Simulation summary

Q: What does r2SCAN give for YSc2Mg in P4mm?
A: The unscreened plasma energy of free electrons is 2.33 eV, the least unscreened plasma energy over polarisations is 1.58 eV, the lowest plasmon is 12.20 eV, the plasmonic quality −ε1/ε2 at 633 nm is 0.02, the sunlight absorbed by an opaque piece is 43 % and the daylight through a 10 nm film is 29 %.

Q: What does r2SCAN give for orthorhombic Ca2P2PdRh in Pmc2_1, no. 26?
A: The unscreened plasma energy of free electrons is 2.63 eV, the least unscreened plasma energy over polarisations is 2.18 eV, the lowest plasmon is 15.56 eV, the sunlight absorbed by an opaque piece is 56 %, the daylight through a 10 nm film is 31 % and the width of hyperbolic range is 0.00 eV.

Task: estimate the r2SCAN result for HfRhSn in P-62m.
Answer: unscreened plasma energy of free electrons 2.86 eV, least unscreened plasma energy over polarisations 0.81 eV, lowest plasmon 16.41 eV, sunlight absorbed by an opaque piece 49 %, daylight through a 10 nm film 18 % and width of hyperbolic range 0.41 eV

Q: What does r2SCAN give for Nb2NiIr5 in Amm2?
A: The unscreened plasma energy of free electrons is 3.75 eV, the least unscreened plasma energy over polarisations is 3.36 eV, the lowest plasmon is 13.99 eV, the sunlight absorbed by an opaque piece is 40 %, the daylight through a 10 nm film is 12 % and the width of hyperbolic range is 0.00 eV.

Task: estimate the r2SCAN result for hexagonal In2IrMg4Ni in P-6m2, no. 187.
Answer: unscreened plasma energy of free electrons 5.27 eV, least unscreened plasma energy over polarisations 4.07 eV, lowest plasmon 12.88 eV, plasmonic quality −ε1/ε2 at 633 nm 0.39, sunlight absorbed by an opaque piece 38 % and daylight through a 10 nm film 29 %

Task: estimate the r2SCAN result for monoclinic Au4Cu2Pd5 in C2/m, no. 12.
Answer: unscreened plasma energy of free electrons 4.54 eV, least unscreened plasma energy over polarisations 4.23 eV, plasmonic quality −ε1/ε2 at 633 nm 0.55, sunlight absorbed by an opaque piece 33 %, daylight through a 10 nm film 28 % and width of hyperbolic range 0.00 eV

Task: estimate the r2SCAN result for tetragonal LaPd6Ti in P4/mmm, no. 123.
Answer: unscreened plasma energy of free electrons 3.37 eV, lowest plasmon 10.06 eV, sunlight absorbed by an opaque piece 45 %, daylight through a 10 nm film 18 %, width of hyperbolic range 0.00 eV and mean interband ε2 from 800 to 2500 nm 18

Task: estimate the r2SCAN result for tetragonal Rh4TaZn3 in P4/mmm, no. 123.
Answer: unscreened plasma energy of free electrons 3.68 eV, least unscreened plasma energy over polarisations 3.49 eV, lowest plasmon 15.09 eV, sunlight absorbed by an opaque piece 46 %, daylight through a 10 nm film 17 % and width of hyperbolic range 0.00 eV